Calculated properties

Calculations on a neutral Ag vacancy in AgF7Ru (#14) (Ag-rich chemical potentials) with r2SCAN+rVV10 yield a formation energy before relaxation of 4.65 eV and a change in total magnetic moment of 1 μB. Calculations on Co2FeNi2Pt5 (#10) with DFT-PBEsol yield an average DOS within approximately ±0.2 eV of the Fermi level of 1.076 states/eV per atom, a spin polarization near the Fermi level of -54.82 %, a polycrystalline shear modulus in the Voigt-Reuss-Hill approximation of 113.7 GPa, an isotropic Young's modulus in the Voigt–Reuss–Hill (VRH) scheme of 295.9 GPa, a largest local magnetic moment (spin contribution) of 2.979 μB and a Poisson's ratio (Voigt–Reuss–Hill average) of 0.301.